Simulation summary

With r²SCAN, we obtain for Tl2ZrBr6 (P4/mnc) an electronic contribution to the dielectric constant from r2SCAN of 4.46.
With r2SCAN+U+rVV10 fit to orders, mean field, we obtain for orthorhombic FeZnOCl3 (Pmm2) (transition: Néel) a mean-field Néel temperature T_N from energy mapping of 446 K.
With GGA-PBEsol, we obtain for trigonal ordered ZnS0.5Te0.5 (P3m1) (-2% biaxial strain in the (0001) plane) a cell volume per atom of 22.8 Å^3/atom.
With BLYP, we obtain for zinc-blende BN (-1% biaxial strain in the (001) plane) an average electron effective mass of 0.40 m0.
With r²SCAN, we obtain for CsAuO2 (I-42d) a computed band-gap energy of 2.16 eV.
Calculations on monoclinic Nb2TaTiN4 (P2/m) (at 2.5 GPa) with LAK yield a cell volume per atom of 10.6 Å^3/atom.
With r²SCAN, we obtain for orthorhombic Mn2Sc (Cmcm) a maximum magnetic moment on an individual atom of 3.37 Bohr magnetons, a Js of 0.01 T and a magnitude of the spin polarization at the Fermi level of 25 %.
Calculations on monoclinic Ta2Hf3Fe2O13 (C2/m) with GGA-PBE yield a maximum magnetic moment on an individual atom of 3.29 Bohr magnetons, a Js of 0.00 T and a magnetic energy difference ΔE = E_other − EFM (lowest-energy other order) of -35 meV per magnetic atom.
Calculations on BaMgNH (R3m) with r²SCAN yield a crystallographic density Dx of 4.28 g cm⁻³, a formation energy with respect to competing phases of 173 meV/atom and a cohesive energy (E_coh) of 3.32 eV/atom.
With the Bethe-Salpeter equation (on r2SCAN's bands), we obtain for L-SbOF an energy of the lowest singlet exciton relative to the lowest triplet of 582.6 meV and a Bethe-Salpeter binding energy Eb of the first singlet exciton of 0.505 eV.
Calculations on trigonal HgCdSSe (P3m1) with GGA-PBEsol yield an elastic stiffness c44 of 12.74 GPa, an isotropic Poisson ratio (VRH) of 0.376, a longitudinal sound speed in the polycrystalline material of 3.393 km s⁻¹, a polycrystalline transverse sound velocity of 1.512 km s⁻¹ and a ΘD (elastic) of 169.5 K.
With PET-OMAD-S (machine-learned potential), we obtain for cubic ZnLiN (F-43m) an isotropic Poisson ratio (VRH) of 0.200, a longitudinal sound speed in the polycrystalline material of 7.007 km s⁻¹, a polycrystalline transverse sound velocity of 4.292 km s⁻¹ and a ΘD (elastic) of 665.3 K.
With GGA-PBE, we obtain for Sr2Rh5B4 (Fmmm) an incompressibility of 150 GPa.
With GGA-PBEsol, we obtain for orthorhombic WHfB2 (Amm2) a cell volume per atom of 11.2 Å^3/atom.
With an optimally tuned hybrid (PBE-based, with a spin-orbit correction), we obtain for rhombohedral Nb2AgNaO6 (R3) a computed direct–fundamental bandgap difference (optimally tuned hybrid functional) of 0.14 eV.
With GLLB-SC, we obtain for tetragonal ordered Sn0.5Si0.5O2 (I-4) (-3.6% uniaxial strain along [001]) (remark: doubtful) a hole effective mass mh* harmonically averaged over directions of 5.692 m0.